DFT results

At the r2SCAN+rVV10 level, Cl5 Pb1 Rb3 (space group Pnma) shows a specific heat at constant volume at 298 K of 0.341 J g⁻¹ K⁻¹.
At the DFT-r2SCAN level, magnesium pyrovanadate (space group P1̄) shows a specific heat at constant volume at 298 K of 0.752 J g⁻¹ K⁻¹.
At the DFT-r2SCAN level, BaCuTe2O7 (space group Ama2) shows a specific heat at constant volume at 298 K of 0.374 J g⁻¹ K⁻¹.
At the DFT-r2SCAN level, indium titanate (space group Pnma) shows a specific heat at constant volume at 298 K of 0.432 J g⁻¹ K⁻¹.